First-principles data

TaI2Cl2 in Immm by r2SCAN+rVV10 (remark: without LO-TO splitting) => top optical phonon 351 cm⁻¹
(001) Ga(NO2)(NO3)4 surface in C2 by r2SCAN+rVV10 => surface energy 0.2 J/m²
VWO4 in Cmmm by r2SCAN+U => nearest neighbours (W–O) 1.90 Å, nearest neighbours (V–O) 1.98 Å
(11-20) Nb15Al3Sn2 surface in R-3 by r²SCAN => surface energy 2.2 J/m²
Hf4NiIr in I422 by r²SCAN => field gradient's asymmetry (Hf) 0.90, field gradient Vzz (Ni) -0.03 ×10²¹ V/m²
C10H8Cl2N2O3S2Sb2 in P-1 by r2SCAN+rVV10 => mean Bader basin volume (Cl) 35.0 Å³
Zr2TiSnO8 in P2, electron transport by r2SCAN + spin-orbit coupling => Seebeck coefficient at 600 K (doping 1e+18 per cm³) -770 μV/K, Seebeck coefficient at 600 K (doping 1e+19 per cm³) -572 μV/K, Seebeck coefficient at 600 K (doping 1e+20 per cm³) -374 μV/K, Seebeck coefficient at 600 K (doping 1e+21 per cm³) -176 μV/K
(211) K5InSe4 surface in Pbca by r2SCAN+rVV10 (remark: perhaps lowered by a distortion) => surface energy 0.3 J/m²